First-principles data

Crystal	Space group	Case	Theory	Remark	Result	measured
CoAu8	I4/mmm	-	DFT (r2SCAN)	-	Fermi-level density of states g(EF) in the presence of SOC 0.31 per eV per atom	-
hexagonal BN	-	F interstitial, optimal growth conditions for forming the defect	r2SCAN+rVV10 with HSE06 band edges	further charges may be stable	defect formation energy with EF halfway between the VBM and CBM 1.76 eV	-
Zr4NbWN6	Pm, monoclinic	-	DFT (r2SCAN)	-	rigidity modulus 163 GPa; Young's modulus E 411 GPa	-
SrSn3Se4	Cmmm, orthorhombic	-	r2SCAN+rVV10	-	cell volume per atom 28 Å^3/atom	-
hcp Ag	-	-	PET-MAD-S 1.6 (machine-learned potential)	-	modulus of rigidity (Hill average) 30.70 GPa; polycrystalline Young's modulus (Hill) 81.90 GPa; single-crystal elastic constant C11 131.8 GPa; single-crystal elastic constant C12 67.29 GPa; single-crystal elastic constant C13 51.50 GPa; single-crystal elastic constant C33 135.0 GPa	Ag (Fm-3m): Young's modulus = 80 GPa (bulk); Ag (fcc, Fm-3m): shear modulus = 29 GPa
Na3CeSn2Se6	C2/m, monoclinic	-	r2SCAN+rVV10	-	cell volume per atom 26 Å^3/atom	-
Ho2Pt2O7	Fd-3m	-	DFT (r2SCAN)	-	formation enthalpy -2.3 eV per atom	-
RhRuS4	P2_1/c, monoclinic	-	DFT (r2SCAN)	-	minimum S–S interatomic distance 2.16 Å; closest Ru–S contact distance 2.35 Å; closest Rh–S contact distance 2.39 Å	-
FeSi-type CoSi (001) covered by Re (0001)	-	-	r2SCAN+rVV10	-	ideal work of separation (W_sep) 4.19 J/m^2; W_adh (upper limit 2 × metal surface energy) 4.19 J/m^2; θc 72 °; vertical distance across the interface 1.99 Å	-
Gd2NBr3	P-1, triclinic	at 600 kelvin	r2SCAN+rVV10	-	frequency below which phonons contribute 50% of κL 26 1/cm; frequency below which phonons contribute 90% of κL 471 1/cm	-
NbO2	P2_1/c, monoclinic	-	HSE06 + spin-orbit coupling	-	undoped Seebeck coefficient at 600 K -684 uV/K; undoped Seebeck coefficient at 900 K -517 uV/K	-
Ti4Sb3	I-43d	121Sb Mössbauer spectrum	DFT (r2SCAN)	-	Sb IS vs. InSb 1.82 mm/s; Sb quadrupole coupling constant -0.85 mm/s; electric field gradient Vzz at Sb 1.95 ×10²¹ V/m²; quadrupole asymmetry parameter for antimony 0.00	-
perovskite RbMnF3	Pm-3m, cubic	-	r2SCAN+U	-	average Bader volume of Rb 23.2 Å^3; average Bader volume of Mn 9.7 Å^3; average Bader volume of F 14.5 Å^3	-
beta-Li3TaO4	C2/c, monoclinic	electron transport	r2SCAN + spin-orbit coupling	-	thermoelectric power (TEP) at 300 K with doping of 1e+18 per cubic centimetre -635 uV/K; thermoelectric power (TEP) at 300 K with doping of 1e+19 per cubic centimetre -438 uV/K; thermoelectric power (TEP) at 300 K with doping of 1e+20 per cubic centimetre -254 uV/K; thermoelectric power (TEP) at 300 K with doping of 1e+21 per cubic centimetre -120 uV/K	-
Ca2YAgAu2In3	Amm2, orthorhombic	-	DFT (r2SCAN)	-	formation enthalpy -0.7 eV per atom	-
ScSn2	I4_1/amd, tetragonal	-	PBEsol + spin-orbit coupling	-	ρa(300 K) 23 μΩ cm; ρc(300 K) 64 μΩ cm	-
TiCr2S6	C2/m, monoclinic	+0.75% [010] uniaxial strain	hybrid DFT (HSE06)	-	calculated Eg 0.0 eV	-
Al2GaPO7	Cm	-	SevenNet-0 (machine-learned potential)	-	shear sound speed (polycrystalline) 4.266 km s⁻¹; elastic Debye temperature θD 643.4 K	-
rhombohedral Al4C3	R-3m, rhombohedral	-	DFT (r2SCAN)	-	clamped-ion dielectric permittivity ε(∞) 7.24; ionic dielectric constant 8.67; refractive index (RI) 2.69; refractive index anisotropy (Δn) 0.201; reflectance in the transparent region below the gap 0.210; αel 12.9 Å³ per formula unit	refractive index = 2.7 (hexagonal, at 589 nm)
SrMg2Sb2O8	R-3, rhombohedral	+2.25% (0001) biaxial strain	r2SCAN0	-	calculated minimum direct band gap 4.786 eV	-
cubic perovskite SrSiO3	-	-	hybrid DFT (HSE06)	-	calculated minimum direct band gap 5.42 eV; calculated Eg (with SOC) 4.72 eV	-
Hf3PdC	Cmcm	-	DFT (r2SCAN)	-	interband ε2 at 3 eV 8.0; interband ε2 at 5 eV 8.6	-
Li(NH3)B3H8	Cc, monoclinic	mobile holes (h⁺)	HSE06 + spin-orbit coupling	The holes are so heavy that they may hop rather than move in bands, which the calculation assumes	thermoelectric power (TEP) at 300 K with doping of 1e+18 per cubic centimetre 760 uV/K; thermoelectric power (TEP) at 300 K with doping of 1e+19 per cubic centimetre 562 uV/K; thermoelectric power (TEP) at 300 K with doping of 1e+20 per cubic centimetre 363 uV/K; thermoelectric power (TEP) at 300 K with doping of 1e+21 per cubic centimetre 163 uV/K	-
GaAlSb2	P-4m2, tetragonal	-	hybrid DFT (HSE06)	-	calculated Eg 1.4 eV	-
vertical arsenene/MgAl2Se4 heterostructure of monolayers	-	-	r2SCAN+rVV10 with HSE06 band edges	this method failed a lab check: barrier for holes	Ev(MgAl2Se4) - Ev(arsenene) 0.319 eV	-
In2Ga2P3As (11-20)	P3m1, trigonal	8.0-Å-thick slab	hybrid DFT (HSE06)	-	calculated Eg 2.2 eV	-
Ra2YIrO6	Fm-3m, cubic	-	DFT (r2SCAN)	-	Ra 6d PDOS at EF (states/eV/Ra atom) 0.050; Y 4d PDOS at EF (states/eV/Y atom) 0.11; Ir 5d PDOS at EF (states/eV/Ir atom) 1.63; O 2p PDOS at EF (states/eV/O atom) 0.18	-
Ba2Pt4Zn3Ga	P-4m2, tetragonal	-	DFT (r2SCAN)	-	interband ε2 at 3 eV 11; interband ε2 at 5 eV 4.7	-
InGa4P2Sb3	Cm, monoclinic	-	hybrid DFT (HSE06)	doubtful: the average over energy may be far from the value at the Fermi level itself, and can even change the other way	DOS within ~0.4 eV of EF 0.009 states/eV per atom	-
SiBOxNy glass (Si:B = 92:8, O:N = 9:91)	-	-	r2SCAN+rVV10	a learned potential made the glass	specific heat capacity in the harmonic approximation at 500 K 0.973 J/g·K; specific heat capacity in the harmonic approximation at 600 K 1.05 J/g·K	-
Cu6Au2Ga	C2/m	-	DFT (r2SCAN)	-	free-carrier plasma frequency 6.33 eV; r.m.s. Fermi speed 8.83 ×10⁵ m/s; ρλ 11.4 ×10⁻¹⁶ Ω m²; minimum unscreened plasma frequency 5.67 eV; maximum Drude plasma frequency 7.10 eV; product of resistivity and electron mean free path along the most favourable axis 9.15 ×10⁻¹⁶ Ω m²	-
Ba2CaUO6	P2_1/c, monoclinic	electron transport	HSE06 + spin-orbit coupling	The electrons are so heavy that they may hop rather than move in bands, which the calculation assumes	highest power factor normalised by the relaxation time at 300 K 0.42 ×10¹⁰ W/(m K² s); highest power factor normalised by the relaxation time at 600 K 0.22 ×10¹⁰ W/(m K² s); highest power factor normalised by the relaxation time at 900 K 0.15 ×10¹⁰ W/(m K² s)	-